| Formula | Space group | Functional | Remark | Result |
|---|---|---|---|---|
| tetragonal UNTe | P4/nmm | r²SCAN | the magnetic order is undecided | maximum on-site magnetic moment 1.13 Bohr magnetons; volume magnetization μ0M 0.18 T; magnitude of the spin polarization at the Fermi level 98 %; energy by which FM order is favored over the best competing order 3 meV per magnetic atom |
| YUAs2 | R-3m | r²SCAN | - | maximum on-site magnetic moment 2.38 Bohr magnetons; volume magnetization μ0M 0.00 T; magnitude of the spin polarization at the Fermi level 0.0 %; energy by which FM order is favored over the best competing order -13 meV per magnetic atom |
| monoclinic intermetallic ScFe6Co6 | C2/m | PBE | - | maximum on-site magnetic moment 2.79 Bohr magnetons; volume magnetization μ0M 1.89 T; magnitude of the spin polarization at the Fermi level 44 %; energy by which FM order is favored over the best competing order 139 meV per magnetic atom |
| cubic cesium ruthenium chloride (Cs2RuCl7) | Fm-3m | r2SCAN+rVV10 | the magnetic order is undecided | maximum on-site magnetic moment 1.83 Bohr magnetons; volume magnetization μ0M 0.12 T; magnitude of the spin polarization at the Fermi level 97 %; energy by which FM order is favored over the best competing order 2.3 meV per magnetic atom |
| Cs2HgTcBr6 | Fm-3m | r²SCAN | - | maximum on-site magnetic moment 2.34 Bohr magnetons; volume magnetization μ0M 0.00 T; energy by which FM order is favored over the best competing order -9 meV per magnetic atom |
| rhombohedral lead manganese oxide (Pb6Mn6O19) | R-3m | r2SCAN+U | - | maximum on-site magnetic moment 2.57 Bohr magnetons; volume magnetization μ0M 0.47 T; magnitude of the spin polarization at the Fermi level 100 %; energy by which FM order is favored over the best competing order 23.8 meV per magnetic atom |
| tetragonal BaMg2FeTe4Br | I4/mcm | PBE | - | maximum on-site magnetic moment 3.15 Bohr magnetons; volume magnetization μ0M 0.00 T; magnitude of the spin polarization at the Fermi level 0.0 %; energy by which FM order is favored over the best competing order -177.2 meV per magnetic atom |
| monoclinic potassium iron oxide (K2Fe3O6) | C2/m | r2SCAN+U | - | maximum on-site magnetic moment 3.97 Bohr magnetons; volume magnetization μ0M 0.00 T; energy by which FM order is favored over the best competing order -16 meV per magnetic atom |
| orthorhombic manganese vanadium oxide (MnVO3) | Cmcm | r²SCAN | - | maximum on-site magnetic moment 3.90 Bohr magnetons; volume magnetization μ0M 1.17 T; magnitude of the spin polarization at the Fermi level 7 %; energy by which FM order is favored over the best competing order 23 meV per magnetic atom |
| monoclinic cesium nickel oxide (Cs2NiO3) | C2/c | r2SCAN+U | - | maximum on-site magnetic moment 1.22 Bohr magnetons; volume magnetization μ0M 0.00 T; energy by which FM order is favored over the best competing order -36 meV per magnetic atom |
| tetragonal VN4Br2 | I4/mmm | r2SCAN+rVV10 | - | maximum on-site magnetic moment 1.77 Bohr magnetons; volume magnetization μ0M 0.00 T; energy by which FM order is favored over the best competing order -22 meV per magnetic atom |
| orthorhombic lithium manganese bromide (Li2MnBr4) | Cmmm | r2SCAN+U | - | maximum on-site magnetic moment 4.57 Bohr magnetons; volume magnetization μ0M 0.00 T; energy by which FM order is favored over the best competing order -1 meV per magnetic atom |
| triclinic lithium manganese iron oxide (Li7Mn2Fe7O16) | P1 | r²SCAN | - | maximum on-site magnetic moment 3.86 Bohr magnetons; energy by which FM order is favored over the best competing order -359 meV per magnetic atom |
| Pb3Cr2(PO4)4 | P21/c | r2SCAN+U | - | maximum on-site magnetic moment 2.43 Bohr magnetons; volume magnetization μ0M 0.00 T; energy by which FM order is favored over the best competing order -2 meV per magnetic atom |
| cubic chromium oxide (Cr2O5) | I213 | r2SCAN+U | - | maximum on-site magnetic moment 0.84 Bohr magnetons; volume magnetization μ0M 0.12 T; magnitude of the spin polarization at the Fermi level 100 %; energy by which FM order is favored over the best competing order 39 meV per magnetic atom |
| monoclinic calcium manganese fluoride (Ca7Mn3F20) | P21/c | r2SCAN+U | the magnetic order is undecided | maximum on-site magnetic moment 4.22 Bohr magnetons; volume magnetization μ0M 0.00 T; energy by which FM order is favored over the best competing order -8 meV per magnetic atom |
| hexagonal cesium technetium telluride (CsTc3Te3) | P63/m | r2SCAN+rVV10 | the magnetic order is undecided | maximum on-site magnetic moment 0.83 Bohr magnetons; energy by which FM order is favored over the best competing order -1 meV per magnetic atom |
| tetragonal nickel hydride (Ni5H) | I4/m | r²SCAN | - | maximum on-site magnetic moment 0.71 Bohr magnetons; volume magnetization μ0M 0.67 T; magnitude of the spin polarization at the Fermi level 78 %; energy by which FM order is favored over the best competing order 50 meV per magnetic atom |
| tetragonal technetium manganese iron germanide (Tc4MnFeGe2) | P4/mmm | r²SCAN | - | maximum on-site magnetic moment 2.91 Bohr magnetons; volume magnetization μ0M 0.00 T; magnitude of the spin polarization at the Fermi level 0.0 %; energy by which FM order is favored over the best competing order -11.1 meV per magnetic atom |
| triclinic Ag2FeTeO6 | P1 | r²SCAN | - | maximum on-site magnetic moment 3.21 Bohr magnetons; volume magnetization μ0M 0.00 T; energy by which FM order is favored over the best competing order -12 meV per magnetic atom |
| Ni3Pt4O8 | P-1 | r2SCAN+U | the magnetic order is undecided | maximum on-site magnetic moment 1.67 Bohr magnetons; volume magnetization μ0M 0.27 T; magnitude of the spin polarization at the Fermi level 36 %; energy by which FM order is favored over the best competing order 3 meV per magnetic atom |
| orthorhombic thorium molybdenum boride (ThMoB4) | Cmmm | r²SCAN | - | maximum on-site magnetic moment 0.21 Bohr magnetons; volume magnetization μ0M 0.06 T; magnitude of the spin polarization at the Fermi level 16 %; energy by which FM order is favored over the best competing order 0.0 meV per magnetic atom |
| CeCuP | P63/mmc | r²SCAN | - | maximum on-site magnetic moment 0.96 Bohr magnetons; magnitude of the spin polarization at the Fermi level 0.0 % |
| Cs2CuB2O5 | Cc | r²SCAN | - | maximum on-site magnetic moment 0.68 Bohr magnetons; volume magnetization μ0M 0.00 T; energy by which FM order is favored over the best competing order -2 meV per magnetic atom |
| Na5Ti2Sb4 | C2 | r²SCAN | - | maximum on-site magnetic moment 0.56 Bohr magnetons; volume magnetization μ0M 0.00 T; energy by which FM order is favored over the best competing order -1 meV per magnetic atom |
| ZnReF6 | P4/m | r²SCAN | - | maximum on-site magnetic moment 1.42 Bohr magnetons; volume magnetization μ0M 0.00 T; energy by which FM order is favored over the best competing order -96 meV per magnetic atom |
| rhombohedral magnesium iridium oxide (Mg3IrO6) | R3 | r²SCAN | - | maximum on-site magnetic moment 1.14 Bohr magnetons; volume magnetization μ0M 0.00 T; energy by which FM order is favored over the best competing order -46.8 meV per magnetic atom |
| orthorhombic chromium vanadium oxide (Cr3VO8) | Immm | r2SCAN+U | - | maximum on-site magnetic moment 2.05 Bohr magnetons; volume magnetization μ0M 0.71 T; magnitude of the spin polarization at the Fermi level 100 %; energy by which FM order is favored over the best competing order 47 meV per magnetic atom |
| orthorhombic Fe2OF4·4H2O | Immm | r2SCAN+U+rVV10 | - | maximum on-site magnetic moment 3.77 Bohr magnetons; volume magnetization μ0M 0.00 T; energy by which FM order is favored over the best competing order -219 meV per magnetic atom |
| tetragonal strontium cobalt beryllium silicide (SrCo2BeSi) | P4/nmm | r²SCAN | - | maximum on-site magnetic moment 1.31 Bohr magnetons; volume magnetization μ0M 0.00 T; magnitude of the spin polarization at the Fermi level 0.0 %; energy by which FM order is favored over the best competing order -29.4 meV per magnetic atom |
| LiNiO2 | C2/c | r²SCAN | the magnetic order is undecided | maximum on-site magnetic moment 0.84 Bohr magnetons; volume magnetization μ0M 0.35 T; magnitude of the spin polarization at the Fermi level 100 %; energy by which FM order is favored over the best competing order 3 meV per magnetic atom |
| trigonal europium magnesium arsenide (EuMg2As2) | P-3m1 | r²SCAN | the magnetic order is undecided | maximum on-site magnetic moment 6.86 Bohr magnetons; volume magnetization μ0M 0.67 T; magnitude of the spin polarization at the Fermi level 100 %; energy by which FM order is favored over the best competing order 0.0 meV per magnetic atom |